First-principles data

| Formula | Functional | Result |
|---|---|---|
| trigonal Se(10$\bar{1}$0) covered by fcc Ni(111) | r2SCAN+rVV10 | smallest cross-interface atomic separation 2.25 Å; interfacial dipole 0.108 eV |
| Pm-3m ScAl3(100) on P4/nmm Bi2OS2(001) | r2SCAN+rVV10 | smallest cross-interface atomic separation 2.61 Å |
| rhombohedral ZnTiO$_{3}$(01$\bar{1}$5) covered by orthorhombic CrB(021) | r2SCAN+rVV10 | smallest cross-interface atomic separation 1.93 Å; interfacial dipole 0.00 eV |
| cubic La$_{2}$Hf$_{2}$O$_{7}$(110) covered by Mn5Si3-type Y$_{5}$Si$_{3}$(10$\bar{1}$0) | r2SCAN+rVV10 | smallest cross-interface atomic separation 2.13 Å; interfacial dipole 0.69 eV |
| cubic CsF(100) covered by SiO$_{2}$(100) (P4$_{1}$2$_{1}$2) | r2SCAN+rVV10 | smallest cross-interface atomic separation 1.61 Å |
| tetragonal AgInSe$_{2}$(101) covered by trigonal SiO$_{2}$(10$\bar{1}$0) | r2SCAN+rVV10 | smallest cross-interface atomic separation 2.02 Å |
| c-BN(100) covered by hexagonal Ti$_{2}$AlC(0001), lattice match 2 | r2SCAN+rVV10 | smallest cross-interface atomic separation 1.94 Å; interfacial dipole -2.07 eV |
| I41md TaAs(001) on Fm-3m Cu(110), fit 3 | r2SCAN+rVV10 | smallest cross-interface atomic separation 2.49 Å |